Simulation summary

According to r²SCAN, monoclinic SnAu8Cu2 (C2/m, No. 12) has a bare Drude plasma energy of 6.38 eV, a minimum unscreened plasma energy over polarizations of 6.21 eV, a Q_LSP (−ε′/ε″) at 633 nm of 1.3, an αs (opaque sample) of 25 %, a visible transmittance T_vis at a film thickness of 10 nm of 35 % and a hyperbolic bandwidth of 0.00 eV. According to r²SCAN, Ti2S3 (R-3) has a bare Drude plasma energy of 2.64 eV, a minimum unscreened plasma energy over polarizations of 1.27 eV, a position of the lowest plasmon resonance of 8.23 eV, an αs (opaque sample) of 59 %, a visible transmittance T_vis at a film thickness of 10 nm of 48 % and a hyperbolic bandwidth of 0.00 eV.